Simulation summary

Q: What does r²SCAN with HSE06 band edges give for Na on Ga's site in wurtzite GaN [P63mc] (in the growth that favours it most) (remark: further charges may be stable)?
A: The defect formation energy at mid-gap is 4.26 eV.

Task: estimate the r²SCAN+rVV10 with HSE06 band edges result for F-43m CdSe(110) on Pnma Ca2SiO4(100).
Answer: barrier height for holes going from CdSe to Ca2SiO4 1.82 eV and barrier height for electrons going from Ca2SiO4 to CdSe -2.72 eV

Task: estimate the r²SCAN+U result for Li4Ni3Ti3Sb2O16 [No. 5].
Answer: net magnetization 0.00 μB/atom

Task: estimate the DFT (r2SCAN) result for TaRhB [No. 63].
Answer: reflectance at 450 nm 51 %, reflectance at 550 nm 57 %, reflectance at 633 nm 58 % and reflectance at 650 nm 58 %

Task: estimate the hybrid DFT (HSE06) result for S on Ge's site next to a vacancy of Ge in diamond-cubic Ge [Fd-3m].
Answer: total magnetization for charge state q = +1 1 μB, total magnetization for charge state q = -1 1 μB and total magnetization for charge state q = -2 0 μB

Q: What does DFT (r2SCAN) give for the (001) surface of CaNi2O3(O2) [Pmmn] (ending in 2 O over Ca and O, from the bulk band edges)?
A: The surface electron affinity (EA) is 5.89 eV.

Task: estimate the DFT (r2SCAN) result for HfTaC2 [P4/mmm].
Answer: DOS at EF with SOC 0.26 per eV per atom and SOC-corrected cohesive energy 8.09 eV atom⁻¹

Q: What does r²SCAN+U give for MgNiPdF6 [No. 102]?
A: The ΘCW is -59 K.

Q: What does DFT (r2SCAN) give for GdNiSn [No. 62]?
A: The largest sphere-integrated spin magnetisation is 7.12 μB and the energy change from the most favourable altermagnetic order to the most favourable competing order is -6.5 meV per magnetic atom.

Task: estimate the DFT (r2SCAN) result for antiperovskite Ho3AlC.
Answer: Vzz at the Al nucleus 0.00 ×10²¹ V/m² and Vzz at the C nucleus 0.00 ×10²¹ V/m²

Task: estimate the r²SCAN+rVV10 result for C3H5N7O5 [No. 4].
Answer: E_f -0.21 eV atom⁻¹

Task: estimate the r²SCAN+U+rVV10 shifted to the HSE06 gap result for KCuCrCl6 [No. 5].
Answer: n(589 nm) at 33° from c 1.75, 589 nm refractive index along an indicatrix axis inclined at 36° to a 1.85 and refractive index at 589 nm for light polarized along b 1.91